Simulation summary

Formula & Space group & Case & Method & Result \\
\hline
hexagonal Fe6NbGe6 & P6/mmm & - & DFT-r2SCAN & shear modulus of elasticity 92 GPa; Young's modulus 228 GPa \\
WSiO5 & C2/c & - & DFT-r2SCAN & shear modulus of elasticity 61.3 GPa; Young's modulus 148 GPa; Poisson's coefficient ν 0.21; ρ 5.51 g cm⁻³; bulk modulus 48.2 GPa; universal anisotropy 5.8 \\
monoclinic Cr2PtO8 & C2/m & - & r2SCAN+rVV10 & shear modulus of elasticity 24.9 GPa; Young's modulus 61.2 GPa; Poisson's coefficient ν 0.23; ρ 5.14 g cm⁻³; bulk modulus 28.3 GPa; universal anisotropy 4.9 \\
NiPdV2O8 & P-3m1 & - & r2SCAN+U & shear modulus of elasticity 41.1 GPa; Young's modulus 111 GPa; Poisson's coefficient ν 0.35; ρ 4.42 g cm⁻³; bulk modulus 116 GPa; universal anisotropy 0.31 \\
rhombohedral Ag8LaTe6 & R-3 & - & r2SCAN+rVV10 & shear modulus of elasticity 12.8 GPa; Young's modulus 33.9 GPa; Poisson's coefficient ν 0.33; ρ 7.47 g cm⁻³; bulk modulus 33.1 GPa; universal anisotropy 0.32 \\
huntite-type TbAl3B4O12 & - & - & DFT-r2SCAN & shear modulus of elasticity 90.5 GPa; Young's modulus 237 GPa; Poisson's coefficient ν 0.31; ρ 4.38 g cm⁻³; bulk modulus 197 GPa; universal anisotropy 0.80 \\
tetragonal Ga7Ba2Si & P-4m2 & - & DFT-r2SCAN & shear modulus of elasticity 36.4 GPa; Young's modulus 89.5 GPa; Poisson's coefficient ν 0.23; ρ 5.92 g cm⁻³; bulk modulus 55.6 GPa; universal anisotropy 0.63 \\
rhombohedral CrPdF6 & R-3 & - & r2SCAN+U & shear modulus of elasticity 33.7 GPa; Young's modulus 82.8 GPa; Poisson's coefficient ν 0.23; ρ 4.73 g cm⁻³; bulk modulus 48.2 GPa; universal anisotropy 2.5 \\
tetragonal Zn5Cu4Mn & P4/mmm & - & DFT-r2SCAN & shear modulus of elasticity 43.9 GPa; Young's modulus 118 GPa; Poisson's coefficient ν 0.34; ρ 8.23 g cm⁻³; bulk modulus 123 GPa; universal anisotropy 7.0 \\
orthorhombic In4AuRhSr2 & Amm2 & - & DFT-r2SCAN & shear modulus of elasticity 26.1 GPa; Young's modulus 67.2 GPa; Poisson's coefficient ν 0.29; ρ 7.76 g cm⁻³; bulk modulus 50.0 GPa; universal anisotropy 0.85 \\
rhombohedral RhPtTe3 & R-3m & - & r2SCAN+rVV10 & shear modulus of elasticity 24 GPa; Young's modulus 64 GPa \\
monoclinic VCuCs2O5 & P2_1/m & - & r2SCAN+U & shear modulus of elasticity 10 GPa; Young's modulus 26 GPa \\
orthorhombic Sn2TiO4 & Pbam & spin-restricted & r2SCAN+rVV10 & shear modulus of elasticity 24 GPa; Young's modulus 64.3 GPa \\
triclinic BiAgP2S6 & P-1 & - & r2SCAN+rVV10 & shear modulus of elasticity 17.5 GPa; Young's modulus 43.7 GPa; Poisson's coefficient ν 0.25; ρ 4.33 g cm⁻³; bulk modulus 25.6 GPa; universal anisotropy 1.8 \\
tetragonal Ga5NiY & P4/mmm & - & DFT-r2SCAN & shear modulus of elasticity 47.0 GPa; Young's modulus 120 GPa; Poisson's coefficient ν 0.28; ρ 6.85 g cm⁻³; bulk modulus 89.2 GPa; universal anisotropy 0.37 \\
BiSe2 & C2/m & - & r2SCAN+rVV10 & shear modulus of elasticity 11.0 GPa; Young's modulus 28.0 GPa; Poisson's coefficient ν 0.28; ρ 6.73 g cm⁻³; bulk modulus 19.3 GPa; universal anisotropy 4.5 \\
cubic AlLaF6 & Fm-3m & - & DFT-r2SCAN & shear modulus of elasticity 32.5 GPa; Young's modulus 86.7 GPa; Poisson's coefficient ν 0.33; ρ 3.27 g cm⁻³; bulk modulus 87.0 GPa; universal anisotropy 7.0 \\
HgZnSiSe4 & I-4 & - & r2SCAN+rVV10 & shear modulus of elasticity 19 GPa; Young's modulus 48 GPa \\
tetragonal IrMn & P4/mmm & - & DFT-PBEsol & shear modulus of elasticity 191.6 GPa; Young's modulus 465 GPa \\
tetragonal Zn12Y & I4/mmm & - & DFT-r2SCAN & shear modulus of elasticity 60.6 GPa; Young's modulus 150 GPa; Poisson's coefficient ν 0.24; ρ 7.39 g cm⁻³; bulk modulus 94.6 GPa; universal anisotropy 0.20 \\
hexagonal CrYC2 & P6_3/mmc & - & DFT-r2SCAN & shear modulus of elasticity 120 GPa; Young's modulus 288 GPa; Poisson's coefficient ν 0.20; ρ 5.71 g cm⁻³; bulk modulus 155 GPa; universal anisotropy 0.20 \\
orthorhombic Ba2OSe & Pmn2_1 & - & r2SCAN+rVV10 & shear modulus of elasticity 19.5 GPa; Young's modulus 51.6 GPa; Poisson's coefficient ν 0.32; ρ 5.38 g cm⁻³; bulk modulus 48.6 GPa; universal anisotropy 0.30 \\
hexagonal KRbTe2 & P-62m & - & r2SCAN+rVV10 & shear modulus of elasticity 6.9 GPa; Young's modulus 18.0 GPa; Poisson's coefficient ν 0.30; ρ 3.55 g cm⁻³; bulk modulus 14.9 GPa; universal anisotropy 0.25 \\
Pd3Pt2Ga2 & C2/m & - & DFT-r2SCAN & shear modulus of elasticity 34.4 GPa; Young's modulus 97.1 GPa; Poisson's coefficient ν 0.41; ρ 13.5 g cm⁻³; bulk modulus 176 GPa; universal anisotropy 4.9 \\
monoclinic Y2Tl3SbS6 & C2/m & - & r2SCAN+rVV10 & shear modulus of elasticity 28.3 GPa; Young's modulus 71.9 GPa; Poisson's coefficient ν 0.27; ρ 5.95 g cm⁻³; bulk modulus 52.0 GPa; universal anisotropy 0.88 \\
monoclinic ZrSc2BaO6 & C2/m & - & DFT-r2SCAN & shear modulus of elasticity 46 GPa; Young's modulus 118 GPa \\
cubic Ti7ZrN8 & Fm-3m & - & DFT-r2SCAN & shear modulus of elasticity 189 GPa; Young's modulus 465 GPa; Poisson's coefficient ν 0.23; ρ 5.68 g cm⁻³; bulk modulus 290 GPa; universal anisotropy 0.13 \\
tetragonal BiRu2NbZr4Ba & P4/nmm & - & DFT-r2SCAN & shear modulus of elasticity 34 GPa; Young's modulus 84 GPa \\
orthorhombic HoAsSe & Pnma & - & DFT-r2SCAN & shear modulus of elasticity 55.0 GPa; Young's modulus 135 GPa; Poisson's coefficient ν 0.23; ρ 8.03 g cm⁻³; bulk modulus 82.3 GPa; universal anisotropy 0.37 \\
orthorhombic HfAsTe & Immm & - & r2SCAN+rVV10 & shear modulus of elasticity 68 GPa; Young's modulus 165 GPa \\
cubic Sc2GeSe4 & Fd-3m & - & r2SCAN+rVV10 & shear modulus of elasticity 8.4 GPa; Young's modulus 24.1 GPa; Poisson's coefficient ν 0.43; ρ 4.46 g cm⁻³; bulk modulus 56.7 GPa; universal anisotropy 0.00 \\
cubic CuLu & Pm-3m & - & DFT-PBEsol & shear modulus of elasticity 47 GPa; Young's modulus 119 GPa \\